Calculated properties

compound & symmetry & system & functional & result \\
\hline
MnAuLi & I4mm & spins parallel & BLYP & average DOS within approximately ±0.4 eV of the Fermi level 0.414 states/eV per atom; degree of spin polarisation around EF -35.10 %; max. atomic spin moment ms 3.817 μB \\
Nb2VCN2 & P3m1 & - & DFT-PBEsol & average DOS within approximately ±0.4 eV of the Fermi level 0.439 states/eV per atom \\
cubic Zr3Sn & Pm-3m & - & DFT-r2SCAN & average DOS within approximately ±0.4 eV of the Fermi level 1.122 states/eV per atom; maximum phonon frequency at Γ (simulation cell) 199.2 1/cm \\
triclinic C28H15N5 & P-1 & - & rVV10 & average DOS within approximately ±0.4 eV of the Fermi level 0.103 states/eV per atom \\